First-principles data

hexagonal Gd₂O₃ [#164] by SevenNet-0 (machine-learned potential) -> cell volume (5 atoms) 72.32 Å³, volume per atom 14.46 Å³
GdCu5 [P6/mmm] by GGA-PBE -> unit cell volume 91.32 Å³, number of formula units Z 1
NbReS₂Se₂ [#187] by PBE+D3(BJ) -> conventional cell volume 114.9 Å³, number of formula units Z 1
Fe2SeS [Pmc21] by GGA-PBEsol -> cell volume V 102.6 Å³, number of atoms in the cell 8, volume per atom 12.83 Å³
AgNiTi [#107] by r²SCAN -> conventional cell volume (Z = 2) 86.94 Å³, volume per atom 14.49 Å³
La₂LiO₆Sb [#14] by r²SCAN -> unit-cell volume 257.4 Å³, number of atoms in the cell 20, volume per atom 12.87 Å³
PrRbSe₄ [#125] by r²SCAN+rVV10 -> volume of the unit cell (12 atoms) 351.6 Å³
CrPt₆Re [#123] by LDA -> conventional cell volume (8 atoms) 116.0 Å³
NbO₆Pb₂Ti [#123] by MACE-MPA-0 (machine-learned potential) -> unit cell volume 132.9 Å³, number of formula units Z 1
CoPt₇ [#225] by HSE -> volume of the conventional unit cell (32 atoms) 478.1 Å³
rock-salt AgCl by r²SCAN -> unit cell volume 170.5 Å³, number of atoms in the cell 8
Ga₂Pt₂SnY₂ [#1] by GGA-PBEsol -> unit cell volume (14 atoms) 274.3 Å³
antiperovskite Ca₃OSn [#221] by HSE -> unit cell volume 112.5 Å³, number of formula units Z 1
Ge₅Mn₁₂ [#155] by GGA-PBEsol (remark: doubtful) -> cell volume (hexagonal axes) 613.4 Å³, number of formula units Z 3, volume per atom 12.03 Å³
S₃W [#130] by MS0 -> unit cell volume (Z = 4) 413.8 Å³
SrSnO3 [R-3c] by r²SCAN -> unit cell volume (hexagonal axes, 30 atoms) 398.0 Å³, volume per atom 13.27 Å³